r2SCAN meta-GGA run on tetragonal LaRuPdSi₂ in I4̄m2, tetragonal finished: energy above the convex hull = 44 meV atom⁻¹, crystal binding energy relative to isolated atoms = 5.64 eV/atom, electronic density of states at the Fermi level N(EF) = 0.51 per eV per atom, band-structure Sommerfeld coefficient γ_band = 5.95 mJ/(mol K²), density = 7.48 g/cc
r2SCAN meta-GGA run on hexagonal Bi₂Si₃O₉ in P6₃/m, hexagonal finished: heat capacity Cv at 50 K = 49 J/(mol K), heat capacity Cv at 100 K = 106 J/(mol K), heat capacity Cv at 200 K = 186 J/(mol K), heat capacity Cv at 298 K = 235 J/(mol K), heat capacity Cv at 600 K = 307 J/(mol K), heat capacity Cv at 1000 K = 332 J/(mol K)
r2SCAN meta-GGA run on orthorhombic V₃PdPt₄ in Pmmm, orthorhombic finished: energy above the convex hull = 40 meV atom⁻¹, crystal binding energy relative to isolated atoms = 5.65 eV/atom, electronic density of states at the Fermi level N(EF) = 0.69 per eV per atom, band-structure Sommerfeld coefficient γ_band = 12.96 mJ/(mol K²), density = 14.86 g/cc, SOC-corrected formation energy = -0.539 eV/atom
PBEsol+DMFT run on VPd2 in Cmcm, on the lattice of VCu2 finished: Sommerfeld parameter γ = 8.004 mJ/(mol K²)